crystal	symmetry	theory	result
Rb4RhSCl12	P4/mmm	r²SCAN+rVV10	ΔE<sub>hull</sub> 1 meV atom⁻¹; cohesive energy (E<sub>coh</sub>) 2.96 eV atom⁻¹; electronic DOS g(E<sub>F</sub>) 0.24 per eV per atom; unenhanced Sommerfeld coefficient γ 10.4 mJ/(mol K²); volumetric mass density 3.20 g/cm3
CePdPb	P-62m, #189	r²SCAN	ΔE<sub>hull</sub> 0.0 meV atom⁻¹; cohesive energy (E<sub>coh</sub>) 4.42 eV atom⁻¹; electronic DOS g(E<sub>F</sub>) 0.37 per eV per atom; unenhanced Sommerfeld coefficient γ 2.64 mJ/(mol K²); volumetric mass density 10.29 g/cm3
Au<sub>2</sub>AgSb	P4/mmm, #123	r²SCAN	ΔE<sub>hull</sub> 131 meV atom⁻¹; cohesive energy (E<sub>coh</sub>) 3.00 eV atom⁻¹; electronic DOS g(E<sub>F</sub>) 0.37 per eV per atom; unenhanced Sommerfeld coefficient γ 3.44 mJ/(mol K²); volumetric mass density 13.22 g/cm3; spin-orbit-corrected formation energy per atom 0.071 eV atom⁻¹
Sc<sub>4</sub>MgRh<sub>2</sub>Zn	R-3m, #166	r²SCAN	ΔE<sub>hull</sub> 57 meV atom⁻¹; cohesive energy (E<sub>coh</sub>) 4.37 eV atom⁻¹; electronic DOS g(E<sub>F</sub>) 0.63 per eV per atom; unenhanced Sommerfeld coefficient γ 11.76 mJ/(mol K²); volumetric mass density 5.43 g/cm3